Formula, Symmetry, Functional, Result
CaEuP2O7, P-1, r2SCAN meta-GGA, ⟨q_Bader⟩(Ca) 1.66 e; ⟨q_Bader⟩(Eu) 1.68 e; ⟨q_Bader⟩(P) 3.87 e; ⟨q_Bader⟩(O) -1.58 e
CeCrGe₃, P6₃/mmc, r2SCAN meta-GGA, ⟨q_Bader⟩(Ce) 1.48 e; ⟨q_Bader⟩(Cr) 0.68 e; ⟨q_Bader⟩(Ge) -0.72 e
Cu₃RhF₈, P1, r²SCAN+U, ⟨q_Bader⟩(Cu) 1.24 e; ⟨q_Bader⟩(Rh) 1.65 e; ⟨q_Bader⟩(F) -0.67 e
MnCoAl₁₂, Amm2, r2SCAN meta-GGA, ⟨q_Bader⟩(Co) -4.52 e; ⟨q_Bader⟩(Al) 0.72 e